DFT results

compound & symmetry & case & method & remark & result \\
\hline
Sc4Au3In & R-3m & -2% biaxial strain in the (10-10) plane & DFT-r2SCAN & - & lowest zone-center optical phonon frequency (negative if imaginary) -26.83 cm⁻¹ \\
Ag2GaAlSe4 & I-4 & - & PET-OMat-S+D3(BJ) (machine-learned potential) & - & lowest zone-center optical phonon frequency (negative if imaginary) 14.52 cm⁻¹; average κL at 300 K 0.712 W/m·K; lattice thermal conductivity perpendicular to the c axis at 300 K 0.734 W/m·K; c-axis lattice thermal conductivity at 300 K 0.668 W/m·K; lattice thermal conductivity (κxx + κyy + κzz)/3 at 300 K with one isotope per element 0.714 W/m·K \\
CaRbH2F & P4/mmm & - & DFT (LDA) & - & lowest zone-center optical phonon frequency (negative if imaginary) 64.57 cm⁻¹ \\
CuAl2-type CuIn2 & - & - & vdW-DF-C09 & - & lowest zone-center optical phonon frequency (negative if imaginary) 74.26 cm⁻¹ \\
Ru2CaP2 & I4/mmm & - & DFT-PBEsol & - & lowest zone-center optical phonon frequency (negative if imaginary) 163.7 cm⁻¹ \\
AgTi4C2Sb & P-6m2 & - & PET-OMat-S (machine-learned potential) & - & lowest zone-center optical phonon frequency (negative if imaginary) 67.16 cm⁻¹ \\
Y2O2Te & I4/mmm & - & DFT-r2SCAN & - & lowest zone-center optical phonon frequency (negative if imaginary) 66.36 cm⁻¹; ε∞ (isotropic average) 6.297; static refractive index n(0) averaged over directions 2.509 \\
Sn2Cu & Fm-3m & - & DFT-PBEsol & - & lowest zone-center optical phonon frequency (negative if imaginary) 117.0 cm⁻¹ \\
ScYTe & P4/nmm & - & DFT-PBEsol & - & lowest zone-center optical phonon frequency (negative if imaginary) 84.64 cm⁻¹; basal-plane resistivity due to electron-phonon scattering at 300 K 33.77 μΩ-cm; phonon contribution to the c-axis resistivity at 300 K 60.01 μΩ-cm; EPC constant λ 0.348; average distance an electron travels between collisions at 300 K 4.388 nm \\
6R-PbI2 & - & - & r²SCAN+rVV10 & - & lowest zone-center optical phonon frequency (negative if imaginary) 60.12 cm⁻¹; average κL at 300 K 0.872 W/m·K; lattice thermal conductivity perpendicular to the c axis at 300 K 1.065 W/m·K; c-axis lattice thermal conductivity at 300 K 0.486 W/m·K; lattice thermal conductivity (κxx + κyy + κzz)/3 at 300 K with one isotope per element 0.872 W/m·K \\
irarsite (IrAsS) & P213 & - & DFT-r2SCAN & - & lowest zone-center optical phonon frequency (negative if imaginary) 129.5 cm⁻¹; average κL at 300 K 35.01 W/m·K; lattice thermal conductivity (κxx + κyy + κzz)/3 at 300 K with one isotope per element 35.40 W/m·K \\
hexagonal WC & - & under biaxial strain of +3% in the (11-20) plane & AM05 & - & lowest zone-center optical phonon frequency (negative if imaginary) 518.5 cm⁻¹ \\
Mn2B2Si & Cmmm & -2.4% biaxial strain in the (001) plane, other dimensions held & DFT-HSE06 & - & lowest zone-center optical phonon frequency (negative if imaginary) 197.8 cm⁻¹ \\
ordered Cd0.2Zn0.8Se0.2Te0.8 & R3m & under biaxial strain of -1.2% in the (10-10) plane & Stillinger-Weber (force field) & - & lowest zone-center optical phonon frequency (negative if imaginary) 34.05 cm⁻¹ \\
Cu2Sb-type AlMnGe & - & at 5 GPa & DFT-HSE06 & doubtful & lowest zone-center optical phonon frequency (negative if imaginary) 119.2 cm⁻¹ \\
K2HSBr & P21/m & - & PET-MAD-S 1.6 (machine-learned potential) & - & lowest zone-center optical phonon frequency (negative if imaginary) 47.17 cm⁻¹ \\